PtCo3Al (space group Imm2, no. 44)
functional: PBEsol+DMFT
electronic heat capacity coefficient γ: 66.85 mJ/(mol K²)

Y2Ni4PtGe3 (space group P-4m2, no. 115)
functional: r2SCAN
energy above hull: 72 meV/atom
cohesive energy: 5.09 eV/atom
states at Fermi level: 0.66 per eV per atom
unenhanced Sommerfeld coefficient: 15.5 mJ/(mol K²)
density: 8.60 g/cm³
formation energy with spin-orbit coupling: -0.673 eV/atom

Nb4W3 (space group R-3m, no. 166)
functional: r2SCAN
energy above hull: 6 meV/atom
cohesive energy: 7.13 eV/atom
states at Fermi level: 0.81 per eV per atom
unenhanced Sommerfeld coefficient: 13.30 mJ/(mol K²)
density: 12.95 g/cm³
formation energy with spin-orbit coupling: -0.033 eV/atom

HfV2N (space group P4/nmm, no. 129), lattice parameters set to HfTa2N values
functional: PBEsol+DMFT
electronic heat capacity coefficient γ: 31.820 mJ/(mol K²)

CsTl2WBr8 (space group P2/m)
functional: r2SCAN+U+rVV10
energy above hull: 103 meV/atom
states at Fermi level: 0.10 per eV per atom
unenhanced Sommerfeld coefficient: 2.9 mJ/(mol K²)
density: 5.58 g/cm³
states at Fermi level with spin-orbit coupling: 0.11 per eV per atom

amorphous Zr/Ti-doped Al2O3 (19 cation % Zr and 5 cation % Ti)
functional: r2SCAN+rVV10
remark: a learned potential made the glass
vibrational entropy at 300 K: 1.71 k_B per atom
zero-point energy: 85.7 meV/atom

AuIn2 with 1/7 substitution of Au atoms by Ni and 6/14 substitution of In atoms by Bi
functional: r2SCAN
remark: it fails the test of stability
volume change on forming from the elements: -1.47 %
heat of formation: -0.1354 eV/atom
energy above competing phases: 0.0504 eV/atom

ZnGa2SiAs4 (space group I-42m, no. 121)
functional: r2SCAN+rVV10, quasi-harmonic to first order, at constant pressure, with the electrons' part, if any
heat capacity at constant pressure at 300 K by r2SCAN: 183.2 J/(mol K)

LaRh (space group Pnma, no. 62)
functional: r2SCAN
energy above hull: 62 meV/atom
cohesive energy: 5.44 eV/atom
states at Fermi level: 0.34 per eV per atom
unenhanced Sommerfeld coefficient: 1.60 mJ/(mol K²)
density: 8.49 g/cm³

NiIrF6 (space group P-31c, no. 163)
functional: r2SCAN+U
isochoric heat capacity (50 K): 28.0 J/(mol K)
isochoric heat capacity (100 K): 74.4 J/(mol K)
isochoric heat capacity (200 K): 135.2 J/(mol K)
isochoric heat capacity (298 K): 163.2 J/(mol K)
isochoric heat capacity (600 K): 188.8 J/(mol K)
isochoric heat capacity (1000 K): 195.2 J/(mol K)

Zr2MoSiC4 (space group P3m1)
functional: PBEsol+DMFT
electronic heat capacity coefficient γ: 10.320 mJ/(mol K²)

Cr(BF4)F (space group C2/c, no. 15)
functional: r2SCAN+U
isochoric heat capacity (50 K): 38.5 J/(mol K)
isochoric heat capacity (100 K): 67.2 J/(mol K)
isochoric heat capacity (200 K): 103.6 J/(mol K)
isochoric heat capacity (298 K): 126.0 J/(mol K)
isochoric heat capacity (600 K): 156.1 J/(mol K)
isochoric heat capacity (1000 K): 167.3 J/(mol K)